Computed values

Within HSE, SnAgHo (#186) is found to have a undoped Seebeck coefficient (a, 300 K) of -11 μV/K, a undoped Seebeck coefficient (a, 600 K) of -20 μV/K, a undoped Seebeck coefficient (a, 900 K) of -26 μV/K, a undoped Seebeck coefficient (c, 300 K) of -10 μV/K, a undoped Seebeck coefficient (c, 600 K) of -19 μV/K and a undoped Seebeck coefficient (c, 900 K) of -25 μV/K.

Se₂S (#1) was studied in r2SCAN+rVV10, where its elastic constant (C24) equals -0.8 GPa, its elastic constant (C25) equals 1.5 GPa, its elastic constant (C26) equals 2.0 GPa, its elastic constant (C34) equals -0.3 GPa, its elastic constant (C35) equals -0.9 GPa and its elastic constant (C36) equals 2.0 GPa.

A (100)-oriented surface of LiNa₂PSe₄ (#82) (10.7 Å slab) was studied in PBEsol+D3(BJ), where its surface electron affinity equals 3.87 eV.

Cu₆PdNi₅ (#71) was studied in r²SCAN, where its electrons per atom (filled shells, Ni 3d) equals 8.9, its band centre from the Fermi level (filled shells, Ni 3d) equals -1.48 eV, its electrons per atom (filled shells, Pd 4d) equals 9.5, its band centre from the Fermi level (filled shells, Pd 4d) equals -3.23 eV, its electrons per atom (filled shells, Cu 3d) equals 9.7 and its band centre from the Fermi level (filled shells, Cu 3d) equals -2.89 eV.